Crystal; Symmetry; Method; Lowest q = 0 optical phonon frequency ν_opt (minus sign if imaginary) [1/cm]
strontium bismuth bromide Sr2BiBr2; I4/mmm; hybrid DFT (HSE06); 19.42